Simulation summary

At the HSE06 level, PbPtO2 in Imma shows a cell volume of 246.2 Å³, a number of formula units Z of 4 and a volume per atom of 15.39 Å³.
According to MACE-MPA-0 (machine-learned potential), orthorhombic tridymite (SiO2) in C222_1 has a cell volume of 379.3 Å³ and a number of formula units Z of 8.
According to r2SCAN, Al3InN4 in Pm-3m has a cell volume of 77.04 Å³, a number of formula units Z of 1 and a volume per atom of 9.629 Å³.
At the BEEF-vdW level, Au3Cu3Ga2 in Pmmm shows a cell volume (8 atoms) of 125.5 Å³.